{"formula": "C15 LaNi2", "xc": "HSEsol", "conventional cell volume (24 atoms) [Å³]": 377.3}
{"formula": "PtRh2Sc3", "sg": "#123", "xc": "WC", "unit-cell volume (6 atoms) [Å³]": 100.0}
{"formula": "InAlTe2", "sg": "I4/mcm", "xc": "PBEsol", "cell volume [Å³]": 462.9, "number of atoms in the cell": 16}
{"formula": "MgNa2SnTe4", "sg": "#121", "xc": "r²SCAN+rVV10", "unit cell volume (16 atoms) [Å³]": 489.6}